Computed values

Crystal  Space group  Case  Theory  Result
magnesium indium selenide Mg2In2Se5  P-3m1  -  r²SCAN  r2SCAN λ_ep at a hole doping of 0.05 h⁺/atom 0.401; r2SCAN ω_ln for hole doping of 0.05 per atom 9.2 meV; r2SCAN-based critical temperature for superconductivity in anisotropic theory under p-type doping of 0.05 holes per atom 0.3 K; r2SCAN superconducting transition temperature at a doping of 0.05 holes per atom 0.3 K
platinum diselenide  P-3m1  -  r²SCAN  compression modulus 30 GPa
W-Pt-Au compound WPtAu  P4/nmm  -  HISS  minimum optical phonon frequency ω_min at the Γ point (imaginary modes negative) 36.31 cm⁻¹
FeCrTeO6  P42nm  start: r²SCAN  G₀W₀@r2SCAN  QP gap E_g from r2SCAN-based G0W0 2.22 eV; smallest same-spin direct gap from G0W0 on top of r²SCAN 2.22 eV; splitting between majority- and minority-spin conduction band minima in r²SCAN-based G0W0 0.83 eV; valence band edge spin splitting (G0W0 on r2SCAN) 0.78 eV
HgZn4Te5  Imm2  (100) surface, 4.3 Å film  HSE06  CBM depth below vacuum 2.99 eV
ZrNi6Zn6  Immm  -  r²SCAN  volume-specific absorption cross-section σ_abs/V of a small sphere in H₂O (400–700 nm) 18 μm²/μm³; volume-specific absorption cross-section σ_abs/V of a small sphere in H₂O (700–1350 nm) 3.4 μm²/μm³
ZrNBr  R-3m  N on Br's site  DD-RSH-CAM  charge-state transition level (2+/+) referenced to the VBM 0.82 eV; charge-state transition level (2+/+) under the CBM 2.08 eV
Ca2MgCo2  Immm  on the lattice of Ca2MgRh2  PBEsol  net magnetization 0.27 μ_B/atom